First-principles data

compound, space group, case, method, remark, result, experiment
Hf8Ru3Au, P4/mmm, -, GGA-PBEsol, -, formation energy from the elements -0.45 eV atom⁻¹, -
orthorhombic NiSi(001)/orthorhombic BaCl2(100), -, -, r2SCAN+rVV10 with HSE06 band edges, this method failed a lab check: a barrier's change between two metals on one substrate, Schottky barrier Φn 2.05 eV; Schottky barrier Φp 4.20 eV, -
4H SiC(11-20) deposited on C-type Lu2O3(100), -, -, r2SCAN+rVV10 with HSE06 band edges, -, VBO (SiC relative to Lu2O3) 1.74 eV; CBO (SiC relative to Lu2O3) -0.836 eV, -
Pt2Ge, I4/mmm, -, r²SCAN, -, free-carrier plasma frequency 7.17 eV; Fermi velocity vF (rms) 11.3 ×10⁵ m/s; bulk resistivity × electron mean free path 11.2 ×10⁻¹⁶ Ω m²; lowest Drude plasma frequency 5.96 eV; ħω_p (max) 9.13 eV; product of bulk resistivity and mean free path (ρ0λ) along the optimal axis 6.86 ×10⁻¹⁶ Ω m², -
RbICl2, P6_3/mmc, -, r²SCAN, without LO-TO splitting, ω_max(Γ) 278 cm^-1, -
YIn4I7, C2/m, -, r2SCAN+rVV10, -, n(Y 4d) per atom summed over filled states 1.8; n(In 5s) per atom summed over filled states 1.9; In 5s-band center vs. VBM (occupied states) -3.06 eV; n(In 5p) per atom summed over filled states 1.0; n(I 5p) per atom summed over filled states 5.3; I 5p-band center vs. VBM (occupied states) -2.18 eV, -
K2TlBr3, Immm, -, r2SCAN+rVV10, -, electron effective mass along b 0.21 m₀; electron mass parallel to the a-axis 1.8 m₀; effective mass of electrons along the crystallographic c axis 9.3 m₀, -
CaPt5, P6/mmm, -, r²SCAN, -, real dielectric function ε1(633 nm) -12; imaginary part of the dielectric function at 633 nm 21, -
MgCdSe2, P-4m2, -, HSEsol, -, volume 26.9 Å³/atom, -
"β-AlGaO3/β-Ga2O3 heterostructure, strained to β-Ga2O3 (−201)", -, -, a dielectric-dependent hybrid + spin-orbit coupling, this method failed a lab check: barrier for holes, VBO (β-AlGaO3 relative to β-Ga2O3) -0.154 eV, -
monoclinic TiS3(001)/orthorhombic BaTiO3(010) interface, -, -, r2SCAN+rVV10, -, work of separation (WoS) 0.33 J m-2; shortest distance across the interface 2.83 Å; potential step due to the interface dipole -0.04 eV, -
3R-MoTe2, -, -, HSE06 + spin-orbit coupling, -, "intrinsic σ/τ along the a axis at 600 K 0.00018 ×10¹⁸ per Ω m s; intrinsic σ/τ along the a axis at 900 K 0.015 ×10¹⁸ per Ω m s; σc/τ (undoped, 600 K) 9.9e-05 ×10¹⁸ per Ω m s; σc/τ (undoped, 900 K) 0.0084 ×10¹⁸ per Ω m s", -
PbS, Cmcm, -, r2SCAN+rVV10, -, formation energy from the elements -0.65 eV atom⁻¹, "PbS (cubic, Fm-3m): formation enthalpy = -98.3 kJ/mol (298 K)"
Sr3Ca12Zn, P4/mmm, -, r²SCAN, -, real dielectric function ε1(633 nm) -9.3; imaginary part of the dielectric function at 633 nm 4.7, -
Mg4Rh7P6, Im-3m, (211) facet, r²SCAN, -, E_vac − EF 4.22 eV, -
Ta4SiC2, Cmcm, -, r²SCAN, -, G-modulus 126 GPa; Young's modulus 326 GPa, -
CrV2ZnN, P4/mmm, -, PBEsol+SOC, -, calculated electronic band gap 0.00 eV, -
tetragonal CHN, -, at a pressure of 1.5 GPa, vdW-DF-C09, -, frequency of the lowest Γ-point optical mode (negative values denote imaginary frequencies) 286.7 cm^-1, -
Fe4Al3, I4/mmm, -, PET-OMat-S (machine-learned potential), -, B0 119 GPa, -
Na3PrNd2Te6, C2/m, -, r2SCAN+rVV10 shifted to the HSE06 gap, 4f levels left out, calculated energy difference ΔE (absorption onset minus band gap) 0.94 eV; photon energy hν at the 10 per micron onset of direct absorption 2.71 eV; optical absorption coefficient for vertical transitions at a wavelength of 589 nm 0.00 per μm; photovoltaic efficiency limit of a 0.5 μm film from direct optical transitions 5.8 %, -
BaCuSb, P6_3/mmc, -, GGA-PBEsol, -, formation energy from the elements -0.71 eV atom⁻¹, -
Mg2SnSiN4, I-42m, -, HSE06, -, calculated minimum direct band gap 3.18 eV, -
Cs3AuH4, Imm2, -, r2SCAN+rVV10, -, electron effective mass 0.67 m₀, -
CsFeIO6, P312, -, r²SCAN, -, maximum spin moment within an atomic sphere 3.12 μB, -